Simulation summary

| Compound | Space group | System | Theory | Remark | Result |
|---|---|---|---|---|---|
| orthorhombic Pt2TiAl | Pmmm | - | r²SCAN | metallic, and in good metals electrons carry most of the heat | bulk-to-shear modulus ratio 2.58; longitudinal sound velocity 4.89 km s⁻¹; shear sound velocity 2.47 km s⁻¹; v_m 2.77 km s⁻¹; T_D 335 K; minimum lattice thermal conductivity κ_min 0.90 W m-1 K-1 |
| rhombohedral Y2ScGaO6 | R-3 | lattice parameters set to Y2ScAlO6 values | mBJ | - | calculated direct gap E_g,dir 6.047 eV |
| tetragonal MgRuNbO6 | P4_2nm | - | r²SCAN | - | average spin moment m_s per Ru site including the moments it induces 2.86 Bohr magnetons |
| orthorhombic Ba2OSe | Pmn2_1 | Ba vacancy (V_Ba), position 2a, x/a = 0, y/b = 0.07, z/c = 0 | r2SCAN+rVV10 with HSE06 band edges | - | number of unpaired spins in charge state +2 0.00; number of unpaired spins in charge state 0 0.00; number of unpaired spins in charge state -1 1; number of unpaired spins in charge state -2 0.00 |
| orthorhombic Y2Fe3Rh2B4 | Fmmm | - | r²SCAN | - | intraband plasma frequency 1.23 eV; rms band velocity at the Fermi level 2.29 ×10⁵ m/s; product of electrical resistivity ρ and carrier mean free path λ 79.5 ×10⁻¹⁶ Ω m²; ω_p,min 1.10 eV; largest principal plasma frequency 1.32 eV; resistivity × MFP along the best axis 73.5 ×10⁻¹⁶ Ω m² |
| Y2Ir3Ge | R-3m | - | r²SCAN | - | real permittivity ε′ at 633 nm 1.5; absorptive part ε_2 of the complex permittivity for 633 nm light 22 |
| triclinic Ag3Br5 | P-1 | - | r2SCAN+rVV10 | - | ⟨q_Bader⟩(Ag) 0.53 e; ⟨q_Bader⟩(Br) -0.32 e |
| SrPtCuGa2 | P4/nmm | - | r²SCAN | - | density of states at the Fermi energy including spin-orbit interaction 0.42 per eV per atom |
| Sr2LaMg2In2 | R-3m | - | r²SCAN | - | R(450 nm) 53 %; R(550 nm) 58 %; R(633 nm) 53 %; R(650 nm) 51 % |
| Ba4Hf3O10 | I4/mmm | interstitial O | r2SCAN with HSE06 band edges | - | ZPL energy for hole capture by the -1 charge state 2.88 eV; classical barrier ΔE_b for non-radiative hole capture in the -1 charge state 0.05 eV |
| orthorhombic LaBiAl2O6 | Imm2 | - | r²SCAN | - | centroid of the La-projected phonon DOS 131 1/cm; centroid of the Bi-projected phonon DOS 100 1/cm; centroid of the Al-projected phonon DOS 418 1/cm; centroid of the O-projected phonon DOS 432 1/cm |
| alpha-OsP4 | - | at 600 kelvin | r²SCAN | - | phonon frequency at 50% of cumulative κ_lat (grain size 100 nm) 93 1/cm; phonon frequency at 90% of cumulative κ_lat (grain size 100 nm) 257 1/cm |
| GeSe2O6 | P21/c | -1% biaxial strain in the (100) plane | r²SCAN | - | static ε_r 7.5 |
| RbMg4Sb3 | R-3m | neutral Rb interstitial, 32-atom cell | HSE | - | calculated max. energy gap near E_F 1.050 eV; calculated E_LUMO − E_HOMO 0.000 eV |
| olivine-type Mg2SiSe4 | - | - | r2SCAN shifted to the HSE06 gap | - | direct absorption onset at α = 1 μm⁻¹ 3.62 eV; calculated E_onset − E_g 0.55 eV; direct absorption onset at α = 10 μm⁻¹ 4.14 eV; direct-transition absorption coefficient α(589 nm) 0.00 per μm; maximum theoretical PV efficiency for a 0.5-micrometer-thick absorber (direct absorption only) 0.8 % |
| tetragonal La2Pt4Ga3As | P-4m2 | - | r²SCAN | - | gallium 4s occupation number per atom 1.2; DOS-weighted average of E − E_F over occupied Ga 4s states -6.94 eV; gallium 4p occupation number per atom 2.1; DOS-weighted average of E − E_F over occupied Ga 4p states -3.37 eV; arsenic 4s occupation number per atom 1.6; DOS-weighted average of E − E_F over occupied As 4s states -11.86 eV |
| monoclinic Rb2WBr6 | C2/m | - | r2SCAN+U+rVV10 | - | C11 31.1 GPa; C12 12.8 GPa; C13 9.7 GPa; C22 31.8 GPa; C23 8.5 GPa; C33 34.4 GPa |
| monoclinic BiIn3S4 | Cc | conduction-band electrons | r2SCAN + SOC | The undoped crystal's own electrons and holes change the coefficient by 10 μV/K or more up to 10¹⁸ per cm³ at 900 K, and the second set's often at heavier doping and lower temperature too. Those values hang on the gap, and on giving electrons and holes the same relaxation time. r2SCAN usually makes a gap too narrow. HSE06 gives these bands a gap of 1.05 eV | max. power factor/τ (T = 300 K) 2.2 ×10¹⁰ W/(m K² s); max. power factor/τ (T = 600 K) 5.7 ×10¹⁰ W/(m K² s); max. power factor/τ (T = 900 K) 10 ×10¹⁰ W/(m K² s) |
| monoclinic FeAsO4 | P2_1/c | - | r2SCAN+U | - | Δa/a (%) per 1% ΔV/V 0.29; per cent change in b-axis length for a unit-cell volume change of 1 per cent 0.31; axial strain ε_c (%) at a volume strain of 1% 0.23 |
| tetragonal Sc2VFe5B2 | P4/mbm | - | r²SCAN | - | minimum iron–boron bond distance d_min 2.13 Å; minimum vanadium–iron bond distance d_min 2.51 Å; minimum scandium–boron bond distance d_min 2.61 Å |
| zinc blende ZnSe | - | Cl-N pair (Cl_Se–N_Se) | r²SCAN | - | ΔE relative to the closest pair (lowest found, q = 0, d = 5.67 Å) 0.16 eV |
| tetragonal PrIrGe | P4/nmm | - | r²SCAN | - | modulus of elasticity in shear 50 GPa; E-modulus 125 GPa |
| tetragonal HfTi2Pd4Sb4(1 1 0) | I-42m | terminated by a half layer of Pd over Ti2Sb2 and, on the other side, terminated by a half layer of Pd over HfPd2Sb2 | r²SCAN | - | average surface energy 1.44 J/m²; mean tensile surface stress τ (in-plane average) 0.6 N/m |
| monoclinic YAl3N4 | Cm | Mg-on-Al substitution (Mg_Al), position 2a, x/a = 0.75, y/b = 0, z/c = 0.41 | r2SCAN with HSE06 band edges | further charges may be stable | ε(+/-) − E_v 0.91 eV; E_c − ε(+/-) 2.80 eV |
| monoclinic Bi2In4S9 | P2_1/m | - | r2SCAN+rVV10 | - | phonon contribution to the Helmholtz free energy (T = 50 K) 33 meV atom⁻¹; phonon contribution to the Helmholtz free energy (T = 100 K) 28 meV atom⁻¹; phonon contribution to the Helmholtz free energy (T = 200 K) 8 meV atom⁻¹; phonon contribution to the Helmholtz free energy (T = 298 K) -23 meV atom⁻¹; phonon contribution to the Helmholtz free energy (T = 600 K) -160 meV atom⁻¹; phonon contribution to the Helmholtz free energy (T = 1000 K) -400 meV atom⁻¹ |
| triclinic C6H14Cl2FeNO5 | P-1 | - | r2SCAN+rVV10 shifted to the HSE06 gap | - | n(0) 1.63; ε_∞ 2.65; n(589 nm) 1.66; birefringence in the long-wavelength limit 0.046; optical birefringence at 589 nm 0.057; Abbe value 26 |
| rhombohedral Y3Mn3S8 | R-3m | - | r²SCAN | - | minimum manganese–sulfur bond distance d_min 2.40 Å; minimum yttrium–sulfur bond distance d_min 2.69 Å |
| cubic In4BiSb3 | P-43m | - | PET-OMat-S (machine-learned potential) | - | mixing energy relative to InSb and InBi in the F-43m structure 1.101 meV atom⁻¹ |
| tetragonal LuFe2Si2 | I4/mmm | - | r²SCAN | - | C11 183 GPa; C12 119 GPa; C13 85.0 GPa; C33 263 GPa; C44 79.8 GPa; C66 104 GPa |
| MnAl6 | Cmcm | -1.6% uniaxial strain along [010] | r2SCAN-L | - | DOS near E_F (about ±0.4 eV) 0.322 states/eV per atom |
| monoclinic C8H2I4O4 | C2/m | - | r2SCAN+D3(BJ) | - | atomic volume 20.3 Å3/atom |
| trigonal Sc3As2P | P-3m1 | - | r²SCAN | - | absorptive part of the interband relative permittivity at 0.5 eV 3.3; absorptive part of the interband relative permittivity at 0.75 eV 0.59; absorptive part of the interband relative permittivity at 1 eV 4.7; absorptive part of the interband relative permittivity at 1.25 eV 16; absorptive part of the interband relative permittivity at 1.5 eV 16; absorptive part of the interband relative permittivity at 2 eV 13 |